At the r2SCAN level, tetragonal TiMo<sub>7</sub> (No. 123) shows an unscreened Drude plasma frequency ħω_p of 6.71 eV, a lowest unscreened intraband plasma energy over electric-field directions of 6.66 eV, a lowest bulk plasmon energy of 11.17 eV, a quasi-static Q<sub>LSPR</sub> (−ε<sub>1</sub>/ε<sub>2</sub>) at 633 nm of 0.14, a solar absorptance of an opaque sample of 33 % and a daylight transmittance of a 10 nm film of 15 %.
According to r²SCAN + spin-orbit coupling, CB electrons in 1T-titanium disulfide (No. 164) (remark: The undoped crystal's own electrons and holes change the coefficient by 10 μV/K or more up to 10¹⁹ per cm³ at 300 K, up to 10²⁰ at 600 K and up to 10²¹ at 900 K, and the second set's often at heavier doping and lower temperature too. Those values, of which some even have their sign reversed, hang on the gap, and on giving electrons and holes the same relaxation time. r2SCAN usually makes a gap too narrow. HSE06 gives these bands a gap of 0.57 eV) has a (S²σ/τ)_max at T = 300 K of 18 ×10¹⁰ W/(m K² s), a (S²σ/τ)_max at T = 600 K of 56 ×10¹⁰ W/(m K² s) and a (S²σ/τ)_max at T = 900 K of 86 ×10¹⁰ W/(m K² s).
According to HSE06, rhombohedral HfZrCrMo<sub>3</sub> (No. 160) has a frequency of the lowest Γ-point optical mode (negative values denote imaginary frequencies) of 142.3 1/cm.
According to r2SCAN, monoclinic La<sub>3</sub>Pt<sub>3</sub>In<sub>8</sub> (No. 12) has a plasma energy of 2.66 eV, a r.m.s. Fermi speed of 4.00 ×10⁵ m/s, a bulk resistivity × electron mean free path of 30.5 ×10⁻¹⁶ Ω m², a minimum plasma frequency of 1.91 eV, a largest principal plasma frequency of 3.61 eV and a best-axis ρλ of 16.6 ×10⁻¹⁶ Ω m².
At the r2SCAN level, orthorhombic Nb<sub>3</sub>PtN (No. 63) shows an abs. cross section per particle volume (small sphere in water, 400–700 nm) of 12 μm²/μm³ and an abs. cross section per particle volume (small sphere in water, 700–1350 nm) of 3.8 μm²/μm³.
According to r2SCAN, monoclinic HgGeZn<sub>2</sub>Te<sub>4</sub> (No. 12) (with the lattice vectors of HgSnZn<sub>2</sub>Te<sub>4</sub>) has an average DOS within approximately ±0.2 eV of the Fermi level of 0.271 states/eV per atom.
At the r²SCAN+rVV10 level, orthorhombic RbEuI<sub>3</sub> (No. 63) shows an average Rb vibrational frequency ω<sub>av</sub> of 64 1/cm, an average Eu vibrational frequency ω<sub>av</sub> of 80 1/cm and an average I vibrational frequency ω<sub>av</sub> of 64 1/cm.
According to r2SCAN, Zn3Al3O8 (R-3m) has a compression modulus of 197 GPa.
According to r²SCAN+rVV10, monoclinic CsCrSnS<sub>4</sub> (No. 6) has an EFG tensor eigenvalue V<sub>zz</sub> for Cs of -14.6 ×10²¹ V/m², a η<sub>Q</sub>(Cs) of 0.45, a size of the Cs NMR quadrupolar coupling C<sub>Q</sub> of 1.21 MHz, a highest nuclear quadrupole resonance frequency of cesium of 0.254 MHz, an EFG tensor eigenvalue V<sub>zz</sub> for Cr of 0.54 ×10²¹ V/m² and a η<sub>Q</sub>(Cr) of 0.38.
According to r²SCAN+U, tetragonal CoGaTeO<sub>6</sub> (No. 102) has a Te 5s orbital occupancy per atom of 0.7, an occupied Te 5s band centre relative to the VBM of -10.15 eV, a Te 5p orbital occupancy per atom of 1.3, an occupied Te 5p band centre relative to the VBM of -5.95 eV, an O 2p orbital occupancy per atom of 5.0 and an occupied O 2p band centre relative to the VBM of -3.15 eV.
According to r²SCAN+rVV10, Fm-3m RbF(100) on P21/m PbTi3O7(001) has a separation work of 1.00 J m⁻², a shortest distance across the interface of 1.91 Å and an interfacial dipole shift of -2.39 eV.
At the r²SCAN+U level, monoclinic Fe<sub>3</sub>Ge<sub>2</sub>O<sub>8</sub> (No. 14) (600 K) shows a κ<sub>L</sub> ∥ a (within one 100 nm grain) of 2.6 W m-1 K-1, a grain-interior phonon thermal conductivity parallel to b at 100 nm grain size of 3.0 W m-1 K-1 and a c-axis lattice thermal conductivity of a single 100 nm grain of 2.7 W m-1 K-1.
At the r2SCAN level, a (01-12)-oriented surface of trigonal CoV<sub>2</sub>F<sub>9</sub> (No. 164) shows a surface energy per unit area of 0.48 J m⁻².
According to r²SCAN+rVV10, orthorhombic Ba<sub>3</sub>AlP<sub>3</sub> (No. 62) has a compression modulus of 38 GPa.
According to r2SCAN, tetragonal Mn<sub>4</sub>SiSb<sub>2</sub> (No. 140) has a N_3d(E<sub>F</sub>) of Mn in states/(eV·Mn atom) of 0.56, a N_3p(E<sub>F</sub>) of Si in states/(eV·Si atom) of 0.15, a N_5s(E<sub>F</sub>) of Sb in states/(eV·Sb atom) of 0.019 and a N_5p(E<sub>F</sub>) of Sb in states/(eV·Sb atom) of 0.20.
According to r²SCAN + spin-orbit coupling, half-Heusler YPdSb (remark: The undoped crystal's own electrons and holes change the coefficient by 10 μV/K or more up to 10¹⁸ per cm³ at 300 K, up to 10¹⁹ at 600 K and up to 10²⁰ at 900 K, and the second set's often at heavier doping and lower temperature too. Those values hang on the gap, and on giving electrons and holes the same relaxation time. HSE06 gives these bands a gap of 0.34 eV) has a σ/τ at zero doping and T = 300 K of 0.077 ×10¹⁸ per Ω m s, a σ/τ at zero doping and T = 600 K of 1.3 ×10¹⁸ per Ω m s and a σ/τ at zero doping and T = 900 K of 4.3 ×10¹⁸ per Ω m s.
According to r2SCAN, tetragonal V<sub>5</sub>Pd<sub>4</sub>Pt (No. 123) has a G of 82.5 GPa, an E-modulus of 213 GPa, a negative ratio of transverse to axial strain of 0.29, a density ρ of 10.2 g/cm3, a hydrostatic bulk modulus of 169 GPa and a Ranganathan–Ostoja-Starzewski anisotropy index of 2.3.
At the r2SCAN level, tetragonal V<sub>2</sub>Ir<sub>3</sub>Al (No. 123) shows a volume per atom of 13.6 Å^3/atom.
At the r²SCAN+rVV10 level, triclinic In<sub>3</sub>ZrF<sub>7</sub> (No. 1) shows a specific heat at constant volume at 298 K of 0.437 J/(g K).
According to r2SCAN, a (102)-oriented surface of tetragonal ordered AgIn<sub>0.5</sub>Ga<sub>0.5</sub>S<sub>2</sub> (No. 82) (top layer Ag<sub>2</sub>InGaS<sub>3</sub>, then S and, on the other side, top layer S, then Ag<sub>2</sub>InGaS<sub>3</sub>) has a surface energy averaged over both terminations of 0.50 J m⁻², an E − E<sub>VBM</sub> of occupied surface states of 0.27 eV and an azimuthally averaged mean surface stress (tensile > 0) of 0.2 N/m.
According to r2SCAN, hexagonal BaNi<sub>5</sub> (No. 191) has a maximum ρλ over the transport axes of 14.3 ×10⁻¹⁶ Ω m² and a degree of transport spin polarisation of 7 %.
According to r2SCAN, C49 hafnium digermanide (300 K) has a median velocity of phonons carrying heat along the best-conducting direction of 1.9 km/s and a median relaxation time of heat-carrying phonons along the highest-κ direction of 11 ps.
At the HSE06 level, a substitutional tin impurity at the bismuth site (Sn<sub>Bi</sub>) in triclinic Sr<sub>2</sub>ZnPBi (No. 2) (1 out of 6) shows a computed widest DOS gap near the Fermi level E<sub>F</sub> of 0.569 eV and a computed energy gap between occupied and unoccupied states of 0.000 eV.
According to r2SCAN, hexagonal Y<sub>7</sub>Ge (No. 194) has a ΔH<sub>f</sub> of -0.15 eV atom⁻¹.
At the r2SCAN level, orthorhombic Ta<sub>6</sub>CN<sub>5</sub> (No. 38) shows a ΔH<sub>f</sub> of -1.23 eV atom⁻¹.
According to r²SCAN+rVV10, the (10-10) surface of Ba3Sr3As2P4 (P-62m) (ending in Ba over 2 P) has a change in distance of the outermost Ba atoms from the slab midplane on relaxation of 0.01 Å.
According to r²SCAN+rVV10, 1L-MoS<sub>2</sub>/1L-ZrSe<sub>2</sub> has a binding energy per unit area of 15.7 meV/Å^2, an interlayer separation of 3.32 Å and a dipole-induced potential step at the interface of -0.0330 eV.
At the r2SCAN level, rhombohedral potassium magnesium carbonate (No. 166) shows a square root of the c-axis mean-square displacement (MSD) of O at 298 K of 0.143 Å and a root-mean-square displacement of oxygen perpendicular to the c axis at 298 K of 0.096 Å.
According to r²SCAN with HSE06 band edges, a fluorine vacancy defect (Vac<sub>F</sub>) in rhombohedral Cs<sub>2</sub>LiAl<sub>3</sub>F<sub>12</sub> (No. 166) (Wyck. 18h, x/a = 0.14, y/b = 0.86, z/c = 0.93) has a zero-phonon line for hole capture in charge state 0 of 7.41 eV, a reorganization energy for hole capture by the q = 0 defect of 2.42 eV, a mean phonon energy ħω for hole capture at q = 0 of 55 meV, a lower bound on the HR factor for hole capture at charge 0 of 44.3, a classical hole capture barrier (q = 0) of 2.57 eV and an emission maximum assuming radiative hole capture by a center of charge 0 of 4.99 eV.
At the r2SCAN level, Mo2GeSi3 (P4mm) shows an average DOS within approximately ±0.2 eV of the Fermi level of 0.073 states/eV per atom, a ħω_p (directional average) of 2.196 eV, a bare in-plane plasma frequency ω<sub>p</sub>,ab of 2.037 eV, an ω<sub>p</sub> ∥ c of 2.485 eV, a direction-averaged ρλ of 62.59 10⁻¹⁶ Ω m² and a ρ<sub>0λ</sub> within the basal plane of 68.29 10⁻¹⁶ Ω m².
According to PBEsol, rhombohedral Nb<sub>2</sub>Si<sub>3</sub>C<sub>5</sub> (No. 160) has an average DOS within approximately ±0.2 eV of the Fermi level of 0.431 states/eV per atom.
At the r²SCAN+rVV10 with HSE06 band edges level, a film of TlInS<sub>2</sub>(0001) (P6<sub>3</sub>/mmc) on InSe(0001) (R3m) shows a hole barrier from TlInS<sub>2</sub> into InSe of 1.09 eV and an electron barrier from InSe into TlInS<sub>2</sub> of 0.75 eV.